formula & symmetry & method & remark & result \\
\hline
amorphous Al29Zr29La25Hf17 oxide & - & r2SCAN+rVV10 & a learned potential made the glass & density 5.866 g/cm³; Young's modulus 120.577 GPa; average cation CN 6.063; avg. bond length 2.170 angstrom; formation energy per atom -3.595 eV/atom \\
tetragonal Tl$_4$CaTe$_3$ & No. 140 & r2SCAN+rVV10 & - & density 8.06 g/cm³; ΔE vs. competing phases 13 meV per atom; cohesive energy 3.10 eV/atom \\
trigonal SrZn$_4$O$_5$ & No. 156 & DFT-r2SCAN & - & density 5.34 g/cm³; ΔE vs. competing phases 159 meV per atom; cohesive energy 3.94 eV/atom \\
orthorhombic SiB$_4$O$_8$ & No. 32 & DFT-r2SCAN & - & density 2.82 g/cm³; ΔE vs. competing phases 58 meV per atom; cohesive energy 6.61 eV/atom \\
amorphous Al52B20Si16Zr12 oxide & - & r2SCAN+rVV10 & a learned potential made the glass & density 3.164 g/cm³; Young's modulus 114.802 GPa; average cation CN 4.366; avg. bond length 1.776 angstrom; formation energy per atom -3.071 eV/atom \\
ε-Fe$_3$Ge & - & DFT-r2SCAN & - & density 8.13 g/cm³; ΔE vs. competing phases 37 meV per atom; cohesive energy 4.51 eV/atom; DOS at E$_F$ 0.53 per eV per atom \\
ZrTaAg8 & C2/m & DFT-PBEsol & - & density 11.03 g/cm³; average distance from each atom to its closest neighbor 2.832 angstrom; lattice parameter a 5.071 angstrom; cell parameter along the b axis 14.33 angstrom; lattice constant c 5.067 angstrom; cell angle beta (conventional cell) 111.9 ° \\
melt-quenched amorphous Si$_{0.42}$Al$_{0.34}$Sr$_{0.24}$O$_{1.59}$ & - & r2SCAN+rVV10 & a learned potential made the glass & density 3.08 g/cm³ \\
Cs3GaO3 & P21/c & DFT-r2SCAN & - & density 5.25 g/cm³; ΔE vs. competing phases -84 meV per atom; cohesive energy 3.60 eV/atom \\
melt-quenched amorphous Si$_{0.51}$Ta$_{0.28}$Sc$_{0.21}$O$_{2.035}$ & - & a learned potential & - & density 4.006 g/cm³; total atom concentration 68.447 atoms/nm³; average cation coordination 4.722 \\